CsKC2 in Pnma was studied in DFT (r2SCAN), where its n-type DOS effective mass equals 3.1 m₀, its effective density of states in the conduction band at 300 K equals 1.4e+20 cm^-3, its ΔE to next CB equals 0.00 eV, its effective mass of a hole (m*_h) equals 3.3 m₀, its hole DOS effective mass equals 10 m₀ and its effective valence band density of states (300 K) equals 7.9e+20 cm^-3.
SrNiRuGe2 in I-4m2 (under biaxial strain of +3% in the (001) plane, other dimensions fixed) was studied in hybrid DFT (HSE06) (remark: without LO-TO splitting), where its highest-frequency Γ mode without LO–TO splitting equals 257 cm-1.
Within r2SCAN+rVV10, Zr3Ni4Sb2As2 in I-42m is found to have a calculated energy gap of 0.58 eV.
Within DFT (r2SCAN), TiPdAuIn in F-43m is found to have a dip position in the reflection spectrum of 670 nm and a reflectance R(λ_dip) of 39 %.
Within DFT (r2SCAN), B2 PdIn (+2% biaxial strain parallel to (111)) is found to have a lowest Γ-point phonon frequency excluding acoustic modes (imaginary reported as negative) of 118.8 cm-1.
MoVIr2 in P4/mmm (in the NbVIr2 lattice) was studied in DFT (PBEsol), where its mean density of states in a window of roughly ±0.2 eV centred on E_F equals 0.907 states/eV per atom, its mean Fermi velocity ⟨v_F⟩ equals 4.196 10⁵ m/s, its Drude plasma energy ħω_p averaged over directions equals 6.797 eV, its intraband plasma frequency ω_p (E ∥ ab) equals 7.290 eV, its free-carrier plasma energy in the c direction equals 5.683 eV and its direction-averaged ρλ equals 6.202 10⁻¹⁶ Ω m².
Sc2BiSbSe4Te2 in Cm was studied in rVV10 (remark: without LO-TO splitting), where its highest-frequency Γ mode without LO–TO splitting equals 238 cm-1.
Electrons as charge carriers in Ag2SiS3 in Cmc2_1 was studied in HSE06 + SOC, where its Seebeck coefficient S at T = 600 K and doping concentration 1e+18 cm⁻³ equals -410 μV/K, its Seebeck coefficient S at T = 600 K and doping concentration 1e+19 cm⁻³ equals -220 μV/K and its Seebeck coefficient S at T = 600 K and doping concentration 1e+20 cm⁻³ equals -76 μV/K.
Ba2MgZn3Ga4 in P-4m2 was studied in DFT (r2SCAN), where its imaginary part of the interband dielectric function at 0.5 eV equals 40, its imaginary part of the interband dielectric function at 0.75 eV equals 27, its imaginary part of the interband dielectric function at 1 eV equals 27, its imaginary part of the interband dielectric function at 1.25 eV equals 21, its imaginary part of the interband dielectric function at 1.5 eV equals 17 and its imaginary part of the interband dielectric function at 2 eV equals 15.
MgZrRhAl in F-43m (at 600 K) was studied in DFT (r2SCAN), where its lattice thermal conductivity equals 3.7 W/mK, its lattice thermal conductivity without isotope scattering equals 3.7 W/mK, its lattice thermal conductivity including grain-boundary scattering (100 nm grains) equals 3.0 W/mK, its lattice thermal diffusivity (D_lat) equals 1.5 mm²/s, its isochoric volumetric heat capacity equals 2.43 MJ/(m³ K) and its heat-capacity-weighted mean anharmonic linewidth relative to frequency (%) equals 2.3.
Ba6Pd2S in P21/c was studied in DFT (r2SCAN), where its mean Bader effective charge Q_B of Ba equals 0.88 e, its mean Bader effective charge Q_B of Pd equals -1.88 e and its mean Bader effective charge Q_B of S equals -1.52 e.
Within BEEF-vdW, the Be_{Zn} defect in chalcopyrite ZnGeAs2 (1 out of 8) (remark: doubtful: it includes the strain energy of another functional's geometry) is found to have a ΔE_sub of 0.17 eV.
Within DFT (PBEsol), ordered Ba0.75Ca0.25Te in P4/mmm (remark: without LO-TO splitting) is found to have a highest-frequency Γ mode without LO–TO splitting of 157 cm-1.
Within HSE06 + SOC, electrons as charge carriers in Sr2ScNbO6 in P2_1/c is found to have a Seebeck coefficient S at T = 900 K and doping concentration 1e+18 cm⁻³ of -769 μV/K, a Seebeck coefficient S at T = 900 K and doping concentration 1e+19 cm⁻³ of -571 μV/K, a Seebeck coefficient S at T = 900 K and doping concentration 1e+20 cm⁻³ of -374 μV/K and a Seebeck coefficient S at T = 900 K and doping concentration 1e+21 cm⁻³ of -183 μV/K.
Within DFT (r2SCAN), HfFeAl5 in P4/mmm is found to have a density ρ of 5.49 g/cm^3, an E_compound − E_competing phases of 26 meV/atom, a cohesive energy of the solid of 4.50 eV atom⁻¹ and a DOS(E_F) of 0.42 per eV per atom.
Within r2SCAN+rVV10 with HSE06 band edges, Pm-3m SrZrO3(100) on Fm-3m MgO(100) is found to have a ΔE_v (film relative to the substrate) of 0.0365 eV and a ΔE_c (film relative to the substrate) of -1.81 eV.
beta-Sn was studied in DFT (r2SCAN), where its width of the hyperbolic region equals 0.00 eV and its mean imaginary dielectric constant ε₂ due to interband transitions at wavelengths of 800 to 2500 nm equals 45.
LiLu(CO3)2 in R-3 was studied in DFT (r2SCAN), where its energy separation ΔE to the next valence band equals 0.19 eV.
RhAgIn2 in P4/mmm was studied in DFT (r2SCAN), where its magnitude of e²qQ/h at the In site equals 26.2 MHz and its highest-frequency In NQR line equals 4.36 MHz.
Ca3TaO6 in R-3 was studied in DFT (r2SCAN), where its shear modulus equals 39.2 GPa, its Young modulus equals 105 GPa, its Poisson's ratio equals 0.34, its density ρ equals 4.60 g/cm^3, its bulk modulus under hydrostatic loading equals 109 GPa and its universal anisotropy index A^U equals 0.26.
YGa3Al2 in C2/c was studied in DFT (r2SCAN), where its reflectance at a wavelength of 450 nm equals 68 %, its reflectance at a wavelength of 550 nm equals 68 %, its reflectance at a wavelength of 633 nm equals 69 % and its reflectance at a wavelength of 650 nm equals 69 %.
Within r2SCAN, from the Fermi surface, BiTe2 in P-3m1 is found to have a ⟨ħω_p⟩ of 7.39 eV.
MnTe2 in R-3m (-0.8% biaxial strain parallel to (0001)) was studied in rev-vdW-DF2, where its lattice strain perpendicular to the (0001) planes equals 0.870 %.
Within DFT (r2SCAN), NiRu2Ir9 in P4/mmm is found to have a local magnetic moment on Ni of 0.45 Bohr magnetons and a local magnetic moment on Ru of -0.06 Bohr magnetons.